Nb2HfN3 (space group P-3m1, #164) / PET-MAD-S 1.6 (machine-learned potential) / unit cell volume 66.85 Å³ / number of formula units Z 1 / volume per atom 11.14 Å³
Zr2GeSiO8 (space group I-4, #82) / PBE / cell volume 250.1 Å³ / number of formula units Z 2
CoNiSi2 (space group P4/mmm, #123) / PBEsol / cell volume (Z = 1) 42.63 Å³
Hf2Ca3S7 (space group I4/mmm, #139) / PBEsol / unit cell volume 559.8 Å³ / number of formula units Z 2
Ta2TiC3 (space group P-3m1) / PBE / volume of the unit cell (Z = 1) 65.44 Å³ / volume per atom 10.91 Å³
AlVP4O14 (space group P21, #4) / r²SCAN+rVV10 / unit cell volume 462.4 Å³ / number of atoms in the cell 40
Li5H4F (space group R3m, #160) / r2SCAN / conventional cell volume (hexagonal axes) 294.9 Å³ / number of formula units Z 3 / volume per atom 9.830 Å³
ZnSnSeTe (space group P3m1, #156) / PET-MAD-S 1.6 (machine-learned potential) / unit-cell volume 132.7 Å³ / number of atoms in the cell 4
AlOsCo6 (space group P-6m2, #187) / r2SCAN / cell volume 90.24 Å³ / number of formula units Z 1 / volume per atom 11.28 Å³
SnHgYb (space group P63mc, #186) / r2SCAN / conventional cell volume (6 atoms) 154.3 Å³
Ir4YMg (space group F-43m, #216) / HSE06 / unit cell volume 407.1 Å³ / number of atoms in the cell 24
V11NiO18 (space group P1, #1) / r²SCAN+U / volume of the unit cell (Z = 1) 302.7 Å³
silver monochloride (space group R3m, #160) / r2SCAN / unit-cell volume (hexagonal axes, Z = 30) 1394 Å³
kravtsovite (Ag2PdS) / HSE06 / volume of the conventional unit cell (Z = 4) 281.1 Å³
NiFeAs4 (space group R-3m, #166) / PBEsol / volume of the conventional unit cell (hexagonal axes) 281.9 Å³ / number of atoms in the cell 18
Rb2S (space group P42/mnm) / PBEsol / unit cell volume (6 atoms) 274.8 Å³
LiNaRbSb (space group R3m, #160) / PBEsol / cell volume (hexagonal axes, 12 atoms) 415.5 Å³
NpMnAc2O8 (space group P-1, #2) / r2SCAN / cell volume (Z = 1) 184.1 Å³
La3AlTe6 (space group Cmc21) / r²SCAN+rVV10 / unit-cell volume (40 atoms) 1432 Å³
ordered NbAs0.5P0.5 (space group Imm2, #44) / PET-MAD-S 1.6 (machine-learned potential) / conventional cell volume (8 atoms) 134.1 Å³
Ce2Yb7O10 (space group P2/m) / r²SCAN+U / unit-cell volume 281.2 Å³ / number of atoms in the cell 19
Ti2PbSi (space group Pmn21) / PBE / conventional cell volume 151.3 Å³ / number of atoms in the cell 8
Hf2V2CN3 (space group Cmmm) / r2SCAN / cell volume (16 atoms) 167.7 Å³
Nb2BaNaO6 (space group P4/mmm, #123) / r2SCAN / unit cell volume (10 atoms) 130.9 Å³ / volume per atom 13.09 Å³